With r²SCAN+D3(BJ)-ATM, we obtain for CsAt in Pm-3m a volume of the unit cell (2 atoms) of 102.4 Å³.